According to r²SCAN, HfMnGe (Pnma) has an E_hull of 9 meV per atom, an atomisation energy per atom of 5.11 eV atom⁻¹, a density of states at the Fermi level of 0.26 per eV per atom, a γ_bare of 1.83 mJ/(mol K²), a ρ of 10.27 g/cm³ and a heat of formation with spin-orbit effects included of -0.623 eV atom⁻¹.

According to r²SCAN, Mg2RhAu (Fm-3m) has an E_hull of 32 meV per atom, an atomisation energy per atom of 3.63 eV atom⁻¹, a density of states at the Fermi level of 0.53 per eV per atom, a γ_bare of 5.00 mJ/(mol K²), a ρ of 9.15 g/cm³ and a heat of formation with spin-orbit effects included of -0.567 eV atom⁻¹.

At the r²SCAN level, La2ScAl (P4mm) shows an E_hull of 89 meV per atom, an atomisation energy per atom of 4.05 eV atom⁻¹, a density of states at the Fermi level of 0.83 per eV per atom, a γ_bare of 7.84 mJ/(mol K²) and a ρ of 5.05 g/cm³.

At the r²SCAN level, BaCu2Si (R3m) shows an E_hull of 39 meV per atom, an atomisation energy per atom of 3.88 eV atom⁻¹, a density of states at the Fermi level of 0.46 per eV per atom, a γ_bare of 4.32 mJ/(mol K²) and a ρ of 5.62 g/cm³.

At the r²SCAN level, cubic Laves phase ZrNi2 shows an E_hull of 56 meV per atom, an atomisation energy per atom of 5.39 eV atom⁻¹, a density of states at the Fermi level of 0.97 per eV per atom, a γ_bare of 6.87 mJ/(mol K²) and a ρ of 8.39 g/cm³.

At the r²SCAN level, Ni5Rh2 (C2/c) shows an E_hull of 31 meV per atom, an atomisation energy per atom of 4.85 eV atom⁻¹, a density of states at the Fermi level of 1.22 per eV per atom, a γ_bare of 20.16 mJ/(mol K²) and a ρ of 10.16 g/cm³.

At the r²SCAN+rVV10 level, Ta2PdSe4S2 (C2/m) shows an E_hull of 19 meV per atom, an atomisation energy per atom of 5.07 eV atom⁻¹, a density of states at the Fermi level of 0.14 per eV per atom, a γ_bare of 3.06 mJ/(mol K²), a ρ of 7.27 g/cm³ and a heat of formation with spin-orbit effects included of -0.834 eV atom⁻¹.

According to r²SCAN, FeCo2Ir (P4/mmm) has an E_hull of 86 meV per atom, an atomisation energy per atom of 5.34 eV atom⁻¹, a density of states at the Fermi level of 0.70 per eV per atom, a γ_bare of 6.60 mJ/(mol K²), a ρ of 12.35 g/cm³ and a heat of formation with spin-orbit effects included of -0.029 eV atom⁻¹.